DFT results

Task: estimate the Boltzmann equation in r²SCAN+rVV10 result for Cd1 Ga3 P5 Sn1 (P1) (temperature: 300).
Answer: isotropically averaged lattice contribution to the thermal conductivity at room temperature (vdW-corrected r2SCAN) 23.8 W/(m·K), lowest directional κL at room temperature (r2SCAN, phonon BTE) 22.80 W/(m·K), ratio of maximum to minimum directional lattice thermal conductivity at room temperature from the Boltzmann transport equation with the r2SCAN functional 1.07, mean relative spectral width of the phonon modes at room temperature from Boltzmann transport theory at the r²SCAN level 0.39 % and fraction of the phonon thermal conductivity carried by interband tunneling at room temperature (r2SCAN BTE) 0.23 %